According to mBEEF, C4H12Br4FeAs [F-43m] has a magnetic moment of 0.23 μB per atom.
At the r2SCAN level, tetragonal HoNi₂Ge₂ [I4/mmm] shows an electrons per atom (filled shells, Ho 5d) of 2.2, a band centre from the Fermi level (filled shells, Ho 5d) of -2.89 eV, an electrons per atom (filled shells, Ni 3d) of 8.9, a band centre from the Fermi level (filled shells, Ni 3d) of -2.11 eV, an electrons per atom (filled shells, Ge 4s) of 1.4 and a band centre from the Fermi level (filled shells, Ge 4s) of -9.46 eV.
At the PBEsol level, monoclinic Ca₂N₂S [C2/c] (+1.6% uniaxial strain parallel to [010]) (remark: without LO-TO splitting) shows a highest zone-center phonon of 1576 cm⁻¹.
At the r2SCAN with HSE06 band edges level, a nickel atom occupying a strontium lattice site in orthorhombic Sr₂Si (4c site at fractional coordinates (0.15, 0.25, 0.58), growth optimized for forming this defect) (remark: further charges may be stable) shows a formation energy with Fermi level in mid gap of 2.43 eV.
At the HSE06 level, trigonal ordered CdTa₀.₅Nb₀.₅O₃ [P3] shows a calculated least direct gap of 3.22 eV, a calculated band gap with spin-orbit coupling of 2.94 eV and an energy above competing phases of 40 meV/atom.
At the r2SCAN level, tetragonal HfTi₂Nb [P4/mmm] shows a formation energy of 0.04 eV per atom.
According to r2SCAN, Ca2MgIrO6 [P21/c] has a formation energy of -2.33 eV per atom.
According to r2SCAN, cubic La₅Ir₃Al₂ [I2₁3] has a mean Bader basin volume (La) of 24.0 Å³, a mean Bader basin volume (Ir) of 34.3 Å³ and a mean Bader basin volume (Al) of 14.6 Å³.
According to r2SCAN, rhombohedral AgIn₃Sn₂S₈ [R3m] has an elastic constant (C11) of 86.7 GPa, an elastic constant (C12) of 66.2 GPa, an elastic constant (C13) of 38.0 GPa, an elastic constant (C33) of 65.6 GPa, an elastic constant (C44) of 17.4 GPa and an elastic constant (C14) of 10.4 GPa.
At the r2SCAN+rVV10 level, amorphous Hf₀.₆₈Zr₀.₁₇Al₀.₁Si₀.₀₅O₁.₄₁₈N₀.₃₅₅ (remark: a learned potential made the glass; this method failed its lab check; its conductivities tend to be low) shows a Allen-Feldman thermal conductivity (600 K) of 0.972 W/(m K).
According to r2SCAN, hexagonal TaMnB₄ [P6/mmm] has an elastic constant (C11) of 609 GPa, an elastic constant (C12) of 106 GPa, an elastic constant (C13) of 101 GPa, an elastic constant (C33) of 208 GPa and an elastic constant (C44) of 142 GPa.
At the r2SCAN level, tetragonal YTaPt₆ [P4/mmm] shows a mean Bader charge (Y) of 1.81 e, a mean Bader charge (Ta) of 1.88 e and a mean Bader charge (Pt) of -0.62 e.
At the HSE06 level, orthorhombic AgZn₂Cl₅ [Cmcm] shows a calculated least direct gap of 4.56 eV and a calculated band gap with spin-orbit coupling of 4.48 eV.
At the r2SCAN level, HfTi2Ni9 [P4/mmm] shows a bulk modulus of 208 GPa.
According to r2SCAN+rVV10, orthorhombic CaMgTe₂ [Pmmn] has a quadrupole coupling size (Mg) of 2.98 MHz and a highest NQR line (Mg) of 0.882 MHz.
At the HSE06 level, LiAlSi4O10 [P2/c] shows a calculated least direct gap of 7.33 eV and a calculated band gap with spin-orbit coupling of 7.25 eV.
At the r2SCAN level, the (100) surface plane of orthorhombic PtGeS [Pca2₁] (slab thickness = 5.9 Å) shows a surface ionization energy of 5.92 eV.
At the DD-RSH-CAM level, triclinic Cu₂HgBrCl₂I [P1] (+1.6% equibiaxial strain in (001), other strain components zero) shows a calculated band gap of 2.85 eV.
At the r2SCAN+rVV10 level, monoclinic ordered CdPb₂I₅.₅Br₀.₅ [Pm] shows a volume of 39.3 Å³ per atom.
At the r2SCAN+rVV10 level, RbK2Np3S8 [Cm] shows a net spin moment (with spin-orbit coupling) of 7.64 μB per formula unit.
According to HSEsol, L10 MnPd [P4/mmm] (+3% uniaxial strain parallel to [001]) has a density of states within about 0.4 eV of the Fermi level of 0.244 states/eV per atom, a highest zone-centre vibration of the computed cell of 216.6 cm⁻¹, a largest spin moment on one atom of 4.462 μB, an energy relative to the unstrained cell of 4.607 meV/atom and a uniaxial stress, positive in tension of 3.180 GPa. In the lab, unstrained MnPd (CuAuI type, P4/mmm) shows an ordered moment of 4.4 μB (for Mn, 298 K, neutron diffraction).
According to LDA, monoclinic Sn₄H₈N₂S₂ [C2/c] has a hole mass (harmonic mean over directions) of 2.789 m_e.
According to r2SCAN, monoclinic Co₅Ge₃ [C2/c] has a volume of 12.1 Å³ per atom.
At the r2SCAN level, VCrRh6 [P-6m2] shows a magnetic moment of 0.00 μB per atom.